Simulation summary

## Cs2 O5 Sb2 [No. 1]
r2SCAN results
effective mass of electrons: 1.60 m0

## C7H17Br2MnNO4 [P21]
r2SCAN+rVV10 results
effective mass of electrons: 18.00 m0

## Rb6H4S [Cmcm]
r2SCAN+rVV10 results
effective mass of electrons: 1.50 m0

## Mn1 Pb5 S6 [No. 12]
r2SCAN+rVV10 results
effective mass of electrons: 0.25 m0

## Cd2 F7 Ga1 [No. 12]
HSE06 with spin-orbit coupling where it matters, over all directions results
effective mass of electrons: 0.46 m0

## Np1 Rb1 S2 [No. 194]
r2SCAN+rVV10 results
effective mass of electrons: 0.48 m0

## Mg1 Mo2 O8 Pb1 [No. 82]
revTPSS results
effective mass of electrons: 1.38 m0

## Ho1 S8 Tl4 Tm3 [No. 166]
r2SCAN+rVV10 results
effective mass of electrons: 0.85 m0

## Al2 Ga2 N7 Sc3 [No. 160], uniaxial strain ∥ [11-20]: +2.4%
r2SCAN+D3(BJ)-ATM results
remark: doubtful
effective mass of electrons: 0.46 m0

## As1 Cl1 Te1 [No. 186]
r2SCAN+D3(BJ) results
effective mass of electrons: 0.21 m0

## Bi2 Ge3 Te6 [No. 166], +1.8% shear deformation between [1-100] and [0001]
LDA results
effective mass of electrons: 0.09 m0

## ZnHfO3 [R3c]
r2SCAN results
effective mass of electrons: 0.41 m0

## BaAu2SnTe4 [I222]
GAM results
remark: doubtful: it relaxed to a cell whose proportions differ from the given one's by over 8%
effective mass of electrons: 0.40 m0

## C6H7BrClN [No. 2]
r2SCAN+rVV10 results
effective mass of electrons: 4.40 m0

## Ir1 Li1 O6 Si2 [No. 146]
SOGGA results
effective mass of electrons: 0.70 m0

## CsRhTe2 [R-3m]
r2SCAN+rVV10 results
effective mass of electrons: 0.27 m0

## Ag2 S4 Si1 Zn1 [No. 31]
r2SCAN results
effective mass of electrons: 0.24 m0

## C10H6O6 [C2/c]
r2SCAN+rVV10 results
effective mass of electrons: 5.50 m0

## ZrF4·3H2O [No. 2]
r2SCAN+rVV10 results
effective mass of electrons: 14.00 m0

## Ge1 O8 Si1 Sn2 [No. 12]
AM05 results
effective mass of electrons: 0.24 m0

## ordered Ca0.8Sr0.2Te [No. 166]
r2SCAN results
effective mass of electrons: 0.36 m0

## Fe1 Hf1 K1 S3 [No. 11]
r2SCAN results
effective mass of electrons: 0.77 m0

## Ca2 F6 Sr1 [No. 162]
r2SCAN results
effective mass of electrons: 0.58 m0

## C1 S2 [No. 62]
r2SCAN+D3(BJ) results
remark: doubtful
effective mass of electrons: 1.47 m0

## MoW3S8 [Imm2], -1.5% uniaxial strain along [100]
r2SCAN+D3(BJ) results
remark: doubtful
effective mass of electrons: 0.57 m0

## Al2 Ga1 P2 Sb1 [No. 44]
WC results
effective mass of electrons: 0.15 m0

## Ca1 O3 Sn1 [No. 63]
HSE06 results
effective mass of electrons: 0.34 m0

## Nb2 S10 Sn3 [No. 12], +4.5% shear deformation between [010] and [100]
HSE06+D3(BJ) results
effective mass of electrons: 1.27 m0

## CsAgHfF6 [P312]
r2SCAN results
effective mass of electrons: 0.69 m0

## Br2 Lu2 Pb1 [No. 166]
r2SCAN+rVV10 results
effective mass of electrons: 0.35 m0

## O3 Ra1 Sr2 [No. 164]
r2SCAN results
effective mass of electrons: 0.55 m0

## BPSe4 [I-4]
r2SCAN results
effective mass of electrons: 1.00 m0